Mg4CdZnS6 in P2/m, under an applied pressure of 8 GPa; GGA-PBEsol; effective mass of electrons: 0.31 m0
amorphous zinc-tin-oxygen (20 at.% Zn, 20 at.% Sn and 60 at.% O), Cu_i, ⟨…⟩ over sites; HSE (remark: this method missed its lab check; a learned potential made the glass; only 1 of 6 sites gave a value); unrelaxed charge transition level from E_VBM, +2 → +1 in the +2 geometry: 3.06 eV; vertical trap depth below the conduction band edge for q = +2 → +1: -0.57 eV; unrelaxed charge transition level from E_VBM, 0 → +1 in the 0 geometry: 1.41 eV; vertical trap depth below the conduction band edge for q = 0 → +1: 1.03 eV; unrelaxed charge transition level from E_VBM, -1 → 0 in the -1 geometry: 1.69 eV; vertical trap depth below the conduction band edge for q = -1 → 0: 0.75 eV
BaSn3O4 in P-62c, temp. 300 K; r²SCAN; force from third-order IFCs as % of that from second-order IFCs at classical thermal displacements: 18; percentage share of four-phonon interactions in the scattering of heat-conducting phonons: 6; percentage contribution of tunneling to thermal conductivity: 5
Ti2CrNiRh2Al2 in P-4m2; r²SCAN; Vzz at the Al nucleus: -0.54 ×10²¹ V/m²; ηQ(Al): 0.77; magnitude of the Al quadrupole coupling constant: 1.91 MHz; frequency of the uppermost Al NQR line: 0.524 MHz
Li8GeO6 in P63cm, temp. 600 K; r²SCAN; median mean free path of heat carriers: 14 nm; median group velocity of heat-carrying phonons: 4.4 km s⁻¹; median lifetime of heat-carrying phonons: 3.2 ps
Ca4Ir7Sb6 in Im-3m; PBEsol + SOC; energy below which phonons contribute half of the electrical resistivity at 77 K: 12 meV
NiGa2S4 in P-3m1; r²SCAN+rVV10; mh* (ab plane): 0.72 m0
Ba8Rh3F in R-3m; r²SCAN+rVV10; interstitial electron count per f.u.: 0.13
inverse trirutile Cr2WO6 in P42/mnm, temp. 600 K; r²SCAN+U; grain-interior phonon thermal conductivity parallel to a at 100 nm grain size: 7.2 W/(m·K); b-axis lattice thermal conductivity of a single 100 nm grain: 7.2 W/(m·K); single-grain lattice thermal conductivity κl (c axis, 100 nm grain): 7.0 W/(m·K)
2H-WS2 in P63/mmc, C on S's site next to O on S's site; HSE (remark: C_S–O_S(-1) has its parts in two layers); association energy (C_S′ + O_S^{×} -> (C_S-O_S)′, > 0 is attractive): -0.03 eV
ScTi2Fe3 in P4/mmm; r²SCAN; magnetic moment at the Sc site: -0.48 Bohr magnetons; magnetic moment at the Ti site: -0.96 Bohr magnetons
Ba2OsO6 in Fm-3m; r²SCAN; magnetic moment: 0.00 μB/atom